Calculated properties

With r²SCAN, we obtain for NbNiRh (space group Amm2) an average imaginary part of the interband relative permittivity (800–2500 nm) of 50.
With r²SCAN, we obtain for HfTa2Rh5 (space group Pbam) an average imaginary part of the interband relative permittivity (800–2500 nm) of 41.
Calculations on ScPt3Al2 (space group P6_3/mmc) with r²SCAN yield an average imaginary part of the interband relative permittivity (800–2500 nm) of 29.
Calculations on V2WRu5 (space group Pbam) with r²SCAN yield an average imaginary part of the interband relative permittivity (800–2500 nm) of 48.
Calculations on PaRuIn (space group C2/m) with r²SCAN yield an average imaginary part of the interband relative permittivity (800–2500 nm) of 32.
Calculations on LaMgNiGa2 (space group Imm2) with r²SCAN yield an average imaginary part of the interband relative permittivity (800–2500 nm) of 35.
Calculations on PdPt15Cu4 (space group P4/mmm) with r²SCAN yield an average imaginary part of the interband relative permittivity (800–2500 nm) of 67.
Calculations on Au9Sn (space group C2/m) with r²SCAN yield an average imaginary part of the interband relative permittivity (800–2500 nm) of 40.
Calculations on NdRhIn5 (space group P4/mmm) with r²SCAN yield an average imaginary part of the interband relative permittivity (800–2500 nm) of 28.
With r²SCAN, we obtain for ScPd2Cu2 (space group C2/m) an average imaginary part of the interband relative permittivity (800–2500 nm) of 27.
With r2SCAN+rVV10, we obtain for Hf4BTe5 (space group C2/m) an average imaginary part of the interband relative permittivity (800–2500 nm) of 16.
Calculations on Zr6SnBi (space group Amm2) with r²SCAN yield an average imaginary part of the interband relative permittivity (800–2500 nm) of 40.
Calculations on Ti2NiPdCu2Ga2 (space group P-4m2) with r²SCAN yield an average imaginary part of the interband relative permittivity (800–2500 nm) of 32.
With r2SCAN+rVV10, we obtain for BaAu2Sb2 (space group P4/nmm) an average imaginary part of the interband relative permittivity (800–2500 nm) of 21.
Calculations on Y2WC2 (space group P4_2/mnm) with r²SCAN yield an average imaginary part of the interband relative permittivity (800–2500 nm) of 24.
Calculations on Ca3RhGe3 (space group Cmcm) with r²SCAN yield an average imaginary part of the interband relative permittivity (800–2500 nm) of 16.
Calculations on Sc6NiGe2 (space group P-62m) with r²SCAN yield an average imaginary part of the interband relative permittivity (800–2500 nm) of 27.
With r²SCAN, we obtain for La6Zn5Al (space group Cmmm) an average imaginary part of the interband relative permittivity (800–2500 nm) of 31.
With r²SCAN, we obtain for VW3Cr2 (space group P4/mmm) an average imaginary part of the interband relative permittivity (800–2500 nm) of 40.
With r²SCAN, we obtain for FeNi2RhN (space group P4/mmm) an average imaginary part of the interband relative permittivity (800–2500 nm) of 34.
Calculations on LaNi3Al9 (space group R32) with r²SCAN yield an average imaginary part of the interband relative permittivity (800–2500 nm) of 20.
Calculations on La8Si5Sb (space group I-4) with r²SCAN yield an average imaginary part of the interband relative permittivity (800–2500 nm) of 22.
Calculations on Sr4Sb2N (space group I4/mmm) with r2SCAN+rVV10 yield an average imaginary part of the interband relative permittivity (800–2500 nm) of 5.7.
With r²SCAN, we obtain for CrMn3 (space group P-4m2) an average imaginary part of the interband relative permittivity (800–2500 nm) of 32.
Calculations on Ca5Au2Ge (space group I4/mcm) with r²SCAN yield an average imaginary part of the interband relative permittivity (800–2500 nm) of 32.
With r2SCAN+rVV10, we obtain for La8GeSe4S3 (space group R-3m) an average imaginary part of the interband relative permittivity (800–2500 nm) of 11.
With r²SCAN, we obtain for Mn2ZnGe (space group P4/mmm) an average imaginary part of the interband relative permittivity (800–2500 nm) of 34.
With r²SCAN, we obtain for HfRuPtAl (space group I-4m2) an average imaginary part of the interband relative permittivity (800–2500 nm) of 12.
Calculations on Sc8GeAs3Se4 (space group R-3m) with r²SCAN yield an average imaginary part of the interband relative permittivity (800–2500 nm) of 2.7.
With r²SCAN, we obtain for Ca3NiIn3Ge2 (space group P-62m) an average imaginary part of the interband relative permittivity (800–2500 nm) of 24.
With r²SCAN, we obtain for LaIr2Al10 (space group Cmcm) an average imaginary part of the interband relative permittivity (800–2500 nm) of 41.
Calculations on Ag2AuGeTe4 (space group I-42m) with r2SCAN+rVV10 yield an average imaginary part of the interband relative permittivity (800–2500 nm) of 10.